Simulation summary

Task: estimate the PBEsol with spin–orbit coupling result for HfCuGe2 (space group P4/nmm).
Answer: ⟨v_F²⟩^(1/2) 0.57 ×10⁶ m/s, ω_log 17 meV, root-mean-square phonon energy ħω_2 weighted by electron–phonon coupling 19 meV, EPC constant λ × second moment of the phonon energy ⟨ω²⟩ 150 meV², energy below which phonons contribute 50% of the EPC constant λ 17 meV and maximum phonon energy 32 meV

Q: What does r2SCAN give for shandite Sn2Ni3S2?
A: The ⟨v_F²⟩^(1/2) is 0.41 ×10⁶ m/s, the ω_log is 14 meV, the root-mean-square phonon energy ħω_2 weighted by electron–phonon coupling is 19 meV, the EPC constant λ × second moment of the phonon energy ⟨ω²⟩ is 140 meV², the energy below which phonons contribute 50% of the EPC constant λ is 14 meV and the maximum phonon energy is 49 meV.

Task: estimate the PBEsol with spin–orbit coupling result for Cu3Au-type Ir3Ti.
Answer: ⟨v_F²⟩^(1/2) 0.50 ×10⁶ m/s, ω_log 18 meV, root-mean-square phonon energy ħω_2 weighted by electron–phonon coupling 20 meV, EPC constant λ × second moment of the phonon energy ⟨ω²⟩ 150 meV², energy below which phonons contribute 50% of the EPC constant λ 19 meV and maximum phonon energy 35 meV

Task: estimate the r2SCAN result for Al16Pd7Zr6 (space group Fm-3m, #225).
Answer: ⟨v_F²⟩^(1/2) 0.45 ×10⁶ m/s, density of states at the Fermi level for both spins 0.23 per eV per atom, total e–ph coupling constant 0.33, transport EPC parameter 0.31, λtr-weighted median phonon energy 13 meV and phonon energy ħω below which 50% of the resistivity ρ(77 K) arises 9.5 meV

Task: estimate the PBEsol with spin–orbit coupling result for Sn4Pt3 (space group R-3m, #166).
Answer: ⟨v_F²⟩^(1/2) 0.86 ×10⁶ m/s, ω_log 8.2 meV, root-mean-square phonon energy ħω_2 weighted by electron–phonon coupling 11 meV, EPC constant λ × second moment of the phonon energy ⟨ω²⟩ 55 meV², energy below which phonons contribute 50% of the EPC constant λ 7.5 meV and maximum phonon energy 24 meV